Crystal; Symmetry; Method; Unit-cell volume (36 atoms) [Å³]; Volume per atom [Å³]
barium samarium zinc oxide BaSm2ZnO5; Pnma, no. 62; r2SCAN; 525.2; 14.59